Computed values

crystal	space group	method	result
Ti₅MoFe₄	P4/mmm	DFT-r2SCAN	Ti-3d N(E_F) per eV per Ti atom 0.31; Mo-4d N(E_F) per eV per Mo atom 1.30; Fe-3d N(E_F) per eV per Fe atom 0.23
VFe₂Pd₆	C2/m	DFT-r2SCAN	V-3d N(E_F) per eV per V atom 1.27; Fe-3d N(E_F) per eV per Fe atom 0.95; Pd-4d N(E_F) per eV per Pd atom 0.38
TaNbMo₂	Fm3̄m	DFT-r2SCAN	Ta-5d N(E_F) per eV per Ta atom 0.34; Nb-4d N(E_F) per eV per Nb atom 0.35; Mo-4d N(E_F) per eV per Mo atom 0.51
YMg₂AgAu₄	R3̄m	DFT-r2SCAN	Y-4d N(E_F) per eV per Y atom 0.82; Ag-4d N(E_F) per eV per Ag atom 0.043; Au-5d N(E_F) per eV per Au atom 0.059
La2CoPdN	P4/mmm	DFT-r2SCAN	La-5d N(E_F) per eV per La atom 0.36; La-4f N(E_F) per eV per La atom 0.047; Co-3d N(E_F) per eV per Co atom 0.46; Pd-4d N(E_F) per eV per Pd atom 0.093; N-2p N(E_F) per eV per N atom 0.036
Y₄RuPd	C2/c	DFT-r2SCAN	Y-4d N(E_F) per eV per Y atom 0.85; Ru-4d N(E_F) per eV per Ru atom 0.27; Pd-4d N(E_F) per eV per Pd atom 0.13
Ba2NiZnN	P4/mmm	DFT-r2SCAN	Ba-5d N(E_F) per eV per Ba atom 0.60; Ni-3d N(E_F) per eV per Ni atom 0.35; Zn-3d N(E_F) per eV per Zn atom 0.005; N-2p N(E_F) per eV per N atom 0.20
TbAu3Al7	R-3c	DFT-r2SCAN	Tb-5d N(E_F) per eV per Tb atom 0.28; Au-5d N(E_F) per eV per Au atom 0.035; Al-3p N(E_F) per eV per Al atom 0.15
palladium diselenide	C2/m	DFT-r2SCAN	Pd-4d N(E_F) per eV per Pd atom 0.46; Se-4p N(E_F) per eV per Se atom 0.42
Gd3Mg3AuTl2	P-62m	DFT-r2SCAN	Gd-5d N(E_F) per eV per Gd atom 0.68; Gd-4f N(E_F) per eV per Gd atom 0.029; Au-5d N(E_F) per eV per Au atom 0.027; Tl-6s N(E_F) per eV per Tl atom 0.009; Tl-6p N(E_F) per eV per Tl atom 0.43
Ca₂Cu₃AuGe₄	P4̄m2	DFT-r2SCAN	Ca-3d N(E_F) per eV per Ca atom 0.26; Cu-3d N(E_F) per eV per Cu atom 0.13; Au-5d N(E_F) per eV per Au atom 0.16; Ge-4s N(E_F) per eV per Ge atom 0.058; Ge-4p N(E_F) per eV per Ge atom 0.46
CoIr6Ga5	Immm	DFT-r2SCAN	Co-3d N(E_F) per eV per Co atom 0.26; Ir-5d N(E_F) per eV per Ir atom 0.18; Ga-4s N(E_F) per eV per Ga atom 0.010; Ga-4p N(E_F) per eV per Ga atom 0.047
Ni₆CuZn₅	Immm	DFT-r2SCAN	Ni-3d N(E_F) per eV per Ni atom 0.32; Cu-3d N(E_F) per eV per Cu atom 0.12; Zn-3d N(E_F) per eV per Zn atom 0.010
V₂Sb	I4/mmm	DFT-r2SCAN	V-3d N(E_F) per eV per V atom 0.48; Sb-5s N(E_F) per eV per Sb atom 0.006; Sb-5p N(E_F) per eV per Sb atom 0.12
ZrTaCu	P4/nmm	DFT-r2SCAN	Zr-4d N(E_F) per eV per Zr atom 1.03; Ta-5d N(E_F) per eV per Ta atom 0.97; Cu-3d N(E_F) per eV per Cu atom 0.087
Ac4Bi2N2S	C2/m	r2SCAN+rVV10	Bi-6s N(E_F) per eV per Bi atom 0.009; Bi-6p N(E_F) per eV per Bi atom 0.43; Ac-6d N(E_F) per eV per Ac atom 0.073; Ac-5f N(E_F) per eV per Ac atom 0.031; N-2p N(E_F) per eV per N atom 0.039; S-3p N(E_F) per eV per S atom 0.006
Sc₂Fe₆Ge₃	P6̄2m	DFT-r2SCAN	Sc-3d N(E_F) per eV per Sc atom 0.67; Fe-3d N(E_F) per eV per Fe atom 0.60; Ge-4s N(E_F) per eV per Ge atom 0.017; Ge-4p N(E_F) per eV per Ge atom 0.28
La2Ni2Zn	P4/mbm	DFT-r2SCAN	La-5d N(E_F) per eV per La atom 0.78; La-4f N(E_F) per eV per La atom 0.089; Ni-3d N(E_F) per eV per Ni atom 0.31; Zn-3d N(E_F) per eV per Zn atom 0.007
LaRh₃C	Pm3̄m	DFT-r2SCAN	La-5d N(E_F) per eV per La atom 0.035; La-4f N(E_F) per eV per La atom 0.004; Rh-4d N(E_F) per eV per Rh atom 0.20; C-2p N(E_F) per eV per C atom 0.15
YPdSi	Imm2	DFT-r2SCAN	Y-4d N(E_F) per eV per Y atom 0.41; Pd-4d N(E_F) per eV per Pd atom 0.19; Si-3p N(E_F) per eV per Si atom 0.35
Sc₂RhPtAl₄	Amm2	DFT-r2SCAN	Sc-3d N(E_F) per eV per Sc atom 0.90; Rh-4d N(E_F) per eV per Rh atom 0.34; Pt-5d N(E_F) per eV per Pt atom 0.17; Al-3p N(E_F) per eV per Al atom 0.37
K2Ga2Sn	I4/mmm	DFT-r2SCAN	Ga-4s N(E_F) per eV per Ga atom 0.046; Ga-4p N(E_F) per eV per Ga atom 0.094; Sn-5s N(E_F) per eV per Sn atom 0.030; Sn-5p N(E_F) per eV per Sn atom 0.70
YRu2GeP	I4mm	DFT-r2SCAN	Y-4d N(E_F) per eV per Y atom 0.43; Ru-4d N(E_F) per eV per Ru atom 0.37; Ge-4s N(E_F) per eV per Ge atom 0.024; Ge-4p N(E_F) per eV per Ge atom 0.12; P-3p N(E_F) per eV per P atom 0.10
SrCa₇Mn₇TiO₂₂	Cm	r2SCAN+U	Sr-4d N(E_F) per eV per Sr atom 0.008; Ca-3d N(E_F) per eV per Ca atom 0.005; Mn-3d N(E_F) per eV per Mn atom 0.16; Ti-3d N(E_F) per eV per Ti atom 0.011; O-2p N(E_F) per eV per O atom 0.033